crystal  space group  system  functional  remark  result  measured
Zn2AlNS2  Cmc21, orthorhombic  -  PBEsol  -  electron effective mass 0.21 m_e  -
La2Pt3SnSi4  P-4m2, tetragonal  neutral platinum vacancy defect (Vac_Pt) (5-fold site), 30-atom supercell  PBEsol  -  density of states within about 0.4 eV of the Fermi level 0.339 states/eV per atom  -
Gd3InO6  R-3, rhombohedral  -  r²SCAN  -  density 7.53 g/cm³; energy above competing phases 8 meV/atom; cohesive energy 6.40 eV/atom  -
YAsTe  Pnma, orthorhombic  -  HSE06+SOC  -  undoped conductivity over relaxation time (b, 300 K) 84 ×10¹⁸ per Ω m s; undoped conductivity over relaxation time (b, 600 K) 98 ×10¹⁸ per Ω m s; undoped conductivity over relaxation time (b, 900 K) 120 ×10¹⁸ per Ω m s  -
GdTl  P4/mmm, tetragonal  -  r²SCAN  -  largest spin moment within a sphere 7.45 μB  -
Rb4SnO4  I41/acd  -  r²SCAN  -  density 4.52 g/cm³; energy above competing phases 100 meV/atom; cohesive energy 3.48 eV/atom  -
Al2(SeO3)3  P63/m, hexagonal  T/K = 600  r²SCAN  -  lattice thermal conductivity 2.9 W/(m K); isotopically pure lattice thermal conductivity 2.9 W/(m K); lattice thermal conductivity in 100 nm grains 2.3 W/(m K); lattice thermal diffusivity 1.0 mm²/s; isochoric heat capacity 2.82 MJ/(m³ K); heat capacity weighted anharmonic linewidth percent of frequency 4.6  -
SrLa2As3  P-3m1, trigonal  -  r2SCAN+rVV10  -  absorption of a small sphere in water (400 to 700 nm) 14 μm²/μm³; absorption of a small sphere in water (700 to 1350 nm) 14 μm²/μm³  -
Li2TiIr2ZnGa2  P-4m2, tetragonal  -  r²SCAN  -  resistivity times mean free path along worst axis 20.5 ×10⁻¹⁶ Ω m²  -
MgBeS2  I-42d, tetragonal  (102)-oriented surface, terminated by S over Mg2Be2S2  r²SCAN  -  surface energy 0.6 J/m2  -
Ta2CrRu  P4/mmm, tetragonal  -  HISS  -  bulk modulus 276 GPa  -
Ta4SeS7  P-3m1, trigonal  -  r2SCAN+rVV10  -  bulk modulus 54 GPa  -
VMn3Ga2C2  P3m1, trigonal  -  r²SCAN  -  calculated band gap 0.0 eV  -
FeVF6  R-3, rhombohedral  T/K = 300  r2SCAN+U  -  lattice thermal conductivity 7.9 W/(m K); isotopically pure lattice thermal conductivity 7.9 W/(m K); lattice thermal conductivity in 100 nm grains 6.2 W/(m K); lattice thermal diffusivity 2.9 mm²/s; isochoric heat capacity 2.75 MJ/(m³ K); heat capacity weighted anharmonic linewidth percent of frequency 2.4  -
ZrTiTe6  Pm  -  r2SCAN+rVV10  -  bulk modulus 35 GPa  -
P4/mmm TiAlN2 (001) [rock salt (100)]/P4mm BaTiO3 (100) stack  -  -  r2SCAN+rVV10  this method failed a lab check: work of separation  work of separation 4.14 J/m²  -
SnV2O5  P63/mmc, hexagonal  -  r2SCAN+U+rVV10  the magnetic order is undecided  magnetic moment 0.5 μB/atom  -
Ag6AuIn  P-6m2, hexagonal  -  r²SCAN  -  shear modulus 30.0 GPa; Young's modulus 82.2 GPa; Poisson ratio 0.37; density 11.2 g/cm³; hydrostatic bulk modulus 104 GPa; universal anisotropy index 0.26  -
Hf3Ga2  P4/mbm, tetragonal  (001) plane strained biaxially by +2%  r2SCAN+SOC  doubtful  energy relative to the unstrained cell 3.477 meV/atom  -
SnS2  Fd-3m  -2.4% uniaxial strain along [001]  RS-DDH  -  calculated smallest direct gap 2.257 eV  unstrained SnS2 (CdI2 type (C6), P-3m1): smallest direct gap 2.88 eV (direct transition, optical absorption)
Ca8MgRh2  C2/m, monoclinic  -  r²SCAN  -  resistivity times mean free path along worst axis 30.3 ×10⁻¹⁶ Ω m²  -
AgZn2Cl5  Cmcm, orthorhombic  -  r2SCAN+rVV10 shifted to the HSE06 gap  -  refractive index at long wavelengths 1.76; electronic permittivity 3.09; refractive index at 589 nm 1.79; birefringence at long wavelengths 0.051; birefringence at 589 nm 0.057; Abbe number 37  -
CaSc2Pd2  P4/mbm, tetragonal  (100)-oriented surface, d_slab = 3.9 Å  r²SCAN  -  mean distance to the nearest neighbour 2.668 Å; distance between the film's outermost nuclei 2.575 Å; shortest distance between two atoms 2.642 Å  -
Ho2Zn17  R-3m, rhombohedral  Ho 3d photoelectron line, reference: holmium, in space group 194  r²SCAN  -  binding energy shift 0.57 eV; initial state part of the shift 0.29 eV; screening part of the shift 0.29 eV  -
Sc5Co2Rh  I4/mcm, tetragonal  -  r²SCAN  -  field gradient Vzz (Co) 1.87 ×10²¹ V/m²; field gradient's asymmetry (Co) 0.53; quadrupole coupling size (Co) 19.0 MHz; highest NQR line (Co) 3.96 MHz; field gradient Vzz (Rh) -7.71 ×10²¹ V/m²; field gradient's asymmetry (Rh) 0.00  -
Sr3In2O6  I4/mmm, tetragonal  -  PBEsol  -  lowest optical phonon at the zone centre (negative if imaginary) -72.28 cm⁻¹; mean electronic relative permittivity 4.390; long-wavelength refractive index (mean over directions) 2.095  -
Ca2GaSbP  P21/m, monoclinic  -  r2SCAN+rVV10  -  states at Fermi level with spin-orbit coupling 0.38 per eV per atom  -
GdCl3·6H2O  P2/c  -  r2SCAN+rVV10  -  gap slope with pressure 128 meV/GPa; calculated gap slope with log volume -3.37 eV; calculated least direct gap slope with log volume -3.38 eV; log moment slope with log volume 0.00; hydrostatic bulk modulus 26.4 GPa  -
HfZr3NbN5  R3m, rhombohedral  neutral oxygen interstitial (O_i), 30-atom supercell, referenced to the pure elements  PBEsol  -  formation energy -0.3 eV  -
Ba3ScRhO6  R-3c, rhombohedral  -  r²SCAN  -  bulk modulus 115 GPa  -
LaPd2In5  Immm, orthorhombic  -  r²SCAN  -  calculated band gap 0.0 eV  -
LiLa2AuO2Se2  P-4m2, tetragonal  +2.4% (001) biaxial strain, out-of-plane dimension fixed  PBEsol  -  energy relative to the unstrained cell 12.41 meV/atom; mean in-plane stress, positive in tension 4.202 GPa  -